First-principles data

Fe2CoSn3 (Cmmm); r2SCAN + SOC; MAE per unit volume 0.71 MJ/m³; magnetocrystalline anisotropy (MCA) 0.16 meV per magnetic atom; anisotropy field 2.5 T; magnetic hardness parameter 1.33; upper bound on (BH)_max 101 kJ/m³; net spin magnetization 0.71 T
FePd6Cu (P4/mmm); r2SCAN + SOC; MAE per unit volume -0.35 MJ/m³; magnetocrystalline anisotropy (MCA) -0.25 meV per magnetic atom; net spin magnetization 0.52 T
AlMnSc<sub>2</sub>C (P4/mmm); r2SCAN + SOC; MAE per unit volume -0.35 MJ/m³; magnetocrystalline anisotropy (MCA) -0.17 meV per magnetic atom
ZnCo<sub>2</sub>Ta (Fm-3m); r2SCAN + SOC; MAE per unit volume -1.99 MJ/m³; magnetocrystalline anisotropy (MCA) -0.32 meV per magnetic atom
ZnMn<sub>4</sub>Hf<sub>5</sub> (P4/mmm); r2SCAN + SOC; MAE per unit volume 13.0 MJ/m³; magnetocrystalline anisotropy (MCA) 7.0 meV per magnetic atom; anisotropy field 85 T; magnetic hardness parameter 10.50; upper bound on (BH)_max 30 kJ/m³; net spin magnetization 0.39 T
GaCrWO6 (P42nm); r2SCAN + SOC; MAE per unit volume -0.046 MJ/m³; magnetocrystalline anisotropy (MCA) -0.027 meV per magnetic atom
Ir<sub>2</sub>Rh<sub>9</sub>Cr (P4/mmm); r2SCAN + SOC; MAE per unit volume 0.88 MJ/m³; magnetocrystalline anisotropy (MCA) 0.91 meV per magnetic atom; net spin magnetization 0.10 T
VCr<sub>4</sub>Te<sub>8</sub> (P-3m1); r2SCAN + SOC; MAE per unit volume 0.76 MJ/m³; magnetocrystalline anisotropy (MCA) 0.31 meV per magnetic atom; anisotropy field 4.0 T; magnetic hardness parameter 2.04; upper bound on (BH)_max 45 kJ/m³; net spin magnetization 0.48 T
SrSnVF6 (P-31c); r2SCAN + SOC; MAE per unit volume 0.010 MJ/m³; net spin magnetization 0.24 T
thortveitite-type Mn<sub>2</sub>P<sub>2</sub>O<sub>7</sub>; r2SCAN + SOC; MAE per unit volume 0.14 MJ/m³; magnetocrystalline anisotropy (MCA) 0.056 meV per magnetic atom
Bi<sub>2</sub>VY<sub>6</sub> (P-62m); r2SCAN + SOC; MAE per unit volume -0.10 MJ/m³; magnetocrystalline anisotropy (MCA) -0.17 meV per magnetic atom
BaCrP<sub>2</sub>O<sub>8</sub> (P-3); r2SCAN + SOC; MAE per unit volume -0.25 MJ/m³; magnetocrystalline anisotropy (MCA) -0.24 meV per magnetic atom; net spin magnetization 0.15 T
MnBiCsSe<sub>3</sub> (Cmcm); r2SCAN + SOC; MAE per unit volume 0.18 MJ/m³; magnetocrystalline anisotropy (MCA) 0.21 meV per magnetic atom
ζ-Fe<sub>2</sub>C; r2SCAN + SOC; MAE per unit volume 0.94 MJ/m³; magnetocrystalline anisotropy (MCA) 0.084 meV per magnetic atom; anisotropy field 1.5 T; magnetic hardness parameter 0.68; upper bound on (BH)_max 514 kJ/m³; net spin magnetization 1.61 T; vs experiment: Fe2C (ε): saturation moment per atom = 1.15 μB
Ni<sub>6</sub>MnW (P4/mmm); r2SCAN + SOC; MAE per unit volume -0.86 MJ/m³; magnetocrystalline anisotropy (MCA) -0.49 meV per magnetic atom
Ir<sub>4</sub>CoY<sub>2</sub>Si<sub>3</sub> (P-4m2); r2SCAN + SOC; MAE per unit volume -1.18 MJ/m³; magnetocrystalline anisotropy (MCA) -1.2 meV per magnetic atom; net spin magnetization 0.14 T